Task: estimate the r2SCAN result for NbPd6In (#123).
Answer: bulk modulus 183 GPa

Q: What does HSE06 give for the Li_Zn–N_Se center in zinc-blende ZnSe?
A: The binding energy (positive if they attract) (Fermi level at mid-gap) is -0.62 eV, the binding energy (positive if they attract) (Fermi level at the conduction band's bottom) is -0.62 eV and the binding energy (positive if they attract) (between neutral defects) is 0.38 eV.

Q: What does r2SCAN give for ThVB4 (#65)?
A: The states at the Fermi level is 0.090 per eV per atom.

Task: estimate the r2SCAN+rVV10 result for Li3Tl3MgCl8 (#166).
Answer: field gradient Vzz (Mg) 0.21 ×10²¹ V/m², field gradient's asymmetry (Mg) 0.00, quadrupole coupling size (Mg) 1.02 MHz and highest NQR line (Mg) 0.305 MHz